- Na$_4$Ag$_2$BiP (Amm2, no. 38), neutral vacancy on the bismuth sublattice, Bi-rich regime: r2SCAN meta-GGA unrelaxed formation energy 2.71 eV
- Tb$_3$Fe$_5$O$_{12}$ (Ia$\bar{3}$d, no. 230): r2SCAN+U (remark: 4f levels left out) energy above hull 0.0 meV/atom, density 6.58 g/cm³, net moment without 4f moments 5 μB per formula unit [expt.: density 6.55 g/cm³ (garnet, X-ray density)]
- C$_{10}$H$_4$ClMnO$_4$S (P$\bar{1}$, no. 2): r2SCAN+rVV10 electrons per atom (filled shells, O 2p) 4.4, band centre from the valence band top (filled shells, O 2p) -6.81 eV, electrons per atom (filled shells, S 3p) 4.2, band centre from the valence band top (filled shells, S 3p) -2.94 eV, electrons per atom (filled shells, Cl 3p) 5.1, band centre from the valence band top (filled shells, Cl 3p) -3.46 eV
- BaNi2P4 (Immm), electrons: r2SCAN + SOC (remark: The undoped crystal's own electrons and holes change the coefficient by 10 μV/K or more up to 10²¹ per cm³ at 300 K, up to 10²¹ at 600 K and up to 10²¹ at 900 K, and the second set's often at heavier doping and lower temperature too. Those values, of which some even have their sign reversed, hang on the overlap, and on giving electrons and holes the same relaxation time. r2SCAN can close a real gap. HSE06 gives these bands no gap) Seebeck coefficient at 300 K (doping 1e+18 per cm³) 6 μV/K, Seebeck coefficient at 300 K (doping 1e+19 per cm³) 6 μV/K, Seebeck coefficient at 300 K (doping 1e+20 per cm³) 6 μV/K, Seebeck coefficient at 300 K (doping 1e+21 per cm³) 6 μV/K
- Fr$_2$NaAsF$_6$ (Fm$\bar{3}$m, no. 225): r2SCAN shifted to the HSE06 gap refractive index at long wavelengths 1.66, electronic permittivity 2.75, refractive index at 589 nm 1.68, Abbe number 44, onset of direct absorption at 1 per μm 6.05 eV, computed onset above band gap 0.09 eV
- La$_3$Ga$_4$Si$_4$ (C2/m, no. 12): r2SCAN meta-GGA colour CIELAB (L*) 78, colour CIELAB (a*) 2, colour CIELAB (b*) 1, colour CIELAB (C*) 2
- C$_6$H$_{18}$FeHgN$_4$S$_5$Sb$_2$ (P$\bar{1}$, no. 2): HSE06 hybrid DFT computed least direct gap 2.70 eV, computed band gap with spin-orbit coupling 2.70 eV
- Li$_3$Ga(BO$_3$)$_2$ (P$\bar{1}$, no. 2), n-type carriers: r2SCAN + SOC highest power factor over relaxation time (300 K) 3.3 ×10¹⁰ W/(m K² s), highest power factor over relaxation time (600 K) 9.1 ×10¹⁰ W/(m K² s), highest power factor over relaxation time (900 K) 16 ×10¹⁰ W/(m K² s)
- PbSiO$_4$ (P3$_1$21, no. 152): HSE06 hybrid DFT computed least direct gap 3.18 eV
- RbCd$_2$BO$_3$Br$_2$ (R32, no. 155): DFT-LDA volume 25.8 Å³ per atom
- rhombohedral MgTiO$_3$(01$\bar{1}$2) grown on fergusonite GdNbO$_4$(010): r2SCAN+rVV10 with HSE06 band edges (remark: 4f levels left out) valence offset (film less substrate) 0.749 eV, conduction offset (film less substrate) 0.828 eV
- Ca$_2$Rh$_4$ZnGa$_3$ (P$\bar{4}$m2, no. 115): r2SCAN meta-GGA unscreened plasma energy of free electrons 3.71 eV, least unscreened plasma energy over polarisations 3.00 eV, lowest plasmon 12.97 eV, plasmonic quality −ε1/ε2 at 633 nm 0.41, sunlight absorbed by an opaque piece 37 %, daylight through a 10 nm film 28 %